| formula | symmetry | theory | result |
|---|---|---|---|
| niobium oxide (Nb5O9) | P-1, triclinic | HSE06 | largest absolute integrated magnetization in any Nb atomic sphere 0.53 μB |
| Rb4CuHg3F12 | I4/mmm | HSE06 | largest absolute integrated magnetization in any Cu atomic sphere 0.82 μB |
| silver rhenium oxide (AgRe2O8) | P-1, triclinic | HSE06 | largest absolute integrated magnetization in any Ag atomic sphere 0.56 μB |
| thallium silver iron bromide (TlAgFe2Br8) | C2/m, monoclinic | HSE06 | largest absolute integrated magnetization in any Fe atomic sphere 3.91 μB; largest absolute integrated magnetization in any Br atomic sphere 0.14 μB |